First-principles data

According to r2SCAN, Au1 Ir4 La8 in R-3m has a real permittivity ε′ at 633 nm of -3.4 and an imaginary part of the dielectric function at 633 nm of 11. According to r²SCAN+rVV10, Ca1 Cd1 Se1 Te2 Zn1 in C2 has an electron band mass of 0.17 m₀. According to r²SCAN+SOC, conduction electrons in Al1 P1 Pt5 in P4/mmm (remark: The undoped crystal's own electrons and holes change the coefficient by 10 μV/K or more up to 10²¹ per cm³ at 300 K, up to 10²¹ at 600 K and up to 10²¹ at 900 K, and the second set's often at heavier doping and lower temperature too. Those values hang on the overlap, and on giving electrons and holes the same relaxation time. r2SCAN can close a real gap. HSE06 gives these bands no gap) has a S at carrier concentration 1e+18 cm⁻³ and T = 600 K of -3 μV K⁻¹, a S at carrier concentration 1e+19 cm⁻³ and T = 600 K of -3 μV K⁻¹, a S at carrier concentration 1e+20 cm⁻³ and T = 600 K of -4 μV K⁻¹ and a S at carrier concentration 1e+21 cm⁻³ and T = 600 K of -12 μV K⁻¹. At the r²SCAN+rVV10 level, the interface between tin(100) and cobalt monosilicide (001) (FeSi structure) shows an ideal work of separation of 1.89 J/m2, a work of adhesion Wad (at most 2γ_metal) of 1.19 J/m2, a contact angle of 0 deg and an equilibrium interfacial distance d0 of 2.09 Å.